Within rev-vdW-DF2, LiH2I (P21/m) (+0.75% biaxial strain in the (001) plane) is found to have a longest H bond length in the first coordination shell of 0.766 angstrom and a lattice strain Δd/d_0 of the (001) planes of -1.297 %.
Within r2SCAN+D3(BJ), monoclinic C₄H₉N₇ (P2₁/m, No. 11) (at 4 GPa) is found to have a longest H bond length in the first coordination shell of 1.077 angstrom and a relative volume change of -15.27 %.